Compound & Symmetry & System & Theory & Remark & Result \\
\hline
CaPd₄Te₂ & No. 136 & - & DFT-r2SCAN & - & density 8.63 g/cm³; cohesive energy 3.97 eV/atom; states at Fermi level 0.34 per eV per atom \\
cubic lanthanum(100)/YZn(110) interface, lattice match 2 & - & - & r²SCAN+rVV10 & - & work of separation 1.71 J/m²; shortest distance across 3.02 Å; contact potential -0.896 eV \\
Na₆VH₈ & No. 225 & - & DFT-r2SCAN & - & mean field temperature 8.8 K; Curie Weiss temperature -26 K; magnon bandwidth 3.0 meV; fastest magnon speed 2.1 km/s; slowest magnon speed 0.09 km/s \\
pseudowollastonite-type BaGeO₃ & - & - & DFT-r2SCAN & - & bulk modulus 63 GPa \\
Mg₂Co₃Zn & No. 166 & - & DFT-r2SCAN & - & absorption of a small sphere in water (400 to 700 nm) 20 μm²/μm³; absorption of a small sphere in water (700 to 1350 nm) 5.0 μm²/μm³ \\
LuScGe₂O₇ & No. 5 & - & DFT-r2SCAN & - & lowest optical phonon at the zone centre (negative if imaginary) 82.22 cm⁻¹ \\
NbB₁₂ (311) & No. 225 & - & DFT-r2SCAN & - & surface energy 2.42 J/m² \\
SrPtP₂ & No. 10 & - & DFT-r2SCAN & - & interband ε2 (0.5 eV) 4.6; interband ε2 (0.75 eV) 3.6; interband ε2 (1 eV) 3.1; interband ε2 (1.25 eV) 4.4; interband ε2 (1.5 eV) 9.9; interband ε2 (2 eV) 18 \\
K₃PbMn₂Cl₉ & No. 164 & - & r²SCAN+U+rVV10 & - & energy of formation -1.79 eV per atom \\
Li3CmAs2 & P-3m1 & - & DFT-r2SCAN & - & nearest neighbours (Li–As) 2.56 Å; nearest neighbours (Li–Li) 2.65 Å; nearest neighbours (Cm–As) 3.02 Å \\
silicon triboride (110)/hafnium disulfide (0001) interface & - & - & r²SCAN+rVV10 & - & work of separation 0.926 J/m²; shortest distance across 1.85 Å; interface dipole -0.495 eV \\
copper(111)/zinc oxide (0001)A interface & - & - & r²SCAN+rVV10 & - & shortest distance across 1.96 Å; interface dipole -0.238 eV \\
PtSnSe4 & C2/m & - & r²SCAN+rVV10 & - & bulk modulus 43 GPa \\
tellurite (TeO₂) & - & electrons in the conduction band & r²SCAN+SOC & - & Seebeck coefficient at 300 K (doping 1e+18 per cm³) -424 μV/K; Seebeck coefficient at 300 K (doping 1e+19 per cm³) -232 μV/K; Seebeck coefficient at 300 K (doping 1e+20 per cm³) -77 μV/K \\
Fe₂Pt₃ (010) & No. 43 & 6.5 Å thick film & EAM (force field) & doubtful & surface energy 2.69 J/m² \\
Cs₃KNa₂As₂ & No. 12 & - & r²SCAN-L & doubtful: it includes the strain energy of another functional's geometry & energy of formation -0.39 eV per atom \\